We ran r2SCAN+rVV10 on bilayer NbMoS4 and found that its normal interface stiffness (K_nn) is 85.5 GPa/nm, its tangential interface stiffness (K_t) is 22.8 GPa/nm and its vertical distance between the layers' facing surface atoms is 2.946 Å.
We ran r2SCAN+rVV10 on 2L-CoTe2 and found that its normal interface stiffness (K_nn) is 108.4 GPa/nm, its tangential interface stiffness (K_t) is 25.0 GPa/nm and its vertical distance between the layers' facing surface atoms is 2.913 Å.